DFT results

Cs3InSb2 [Ibam]; r²SCAN+rVV10; total spin moment: 0.00 μB per formula unit
MnTe2 (manganese ditelluride) [Pa-3, #205]; LDA (VWN) (remark: other calculations of this phase find no net moment); total spin moment: 2.96 μB per formula unit
Bi1 La1 Mn2 O6 [C2, #5]; r2SCAN meta-GGA; magnetic moment: 8.0 μB per formula unit
H2Si3CO5 [Cm, #8]; r²SCAN+rVV10; net moment: 0.00 μB/formula unit
Np1 Pt1 Rb1 S3 [Cmcm, #63]; r²SCAN+rVV10; total spin moment per formula unit: 0.00 μB
Hf2 N2 O1 [Immm, #71]; HSE06 hybrid DFT; total magnetization per formula unit: 0.00 μ_B
IrF7 [Aea2]; r2SCAN meta-GGA; magnetic moment per formula unit: 0.00 μB
rock-salt AgBr [Fm-3m]; r²SCAN+rVV10; net magnetic moment: 0.00 μB/formula unit